DFT results

According to r²SCAN+U, CdFe₄V₂O₁₂ (space group P1) has a shear modulus G of 47 GPa and an elastic modulus of 122 GPa.